## HgCuF3 in P-1
r²SCAN shifted to the HSE06 gap results
refractive index at 589 nm in a direction 31° from the a axis: 1.69
n (λ = 589 nm, E at 43° to b): 1.74
refractive index at 13° from [001] at a wavelength of 589 nm: 1.95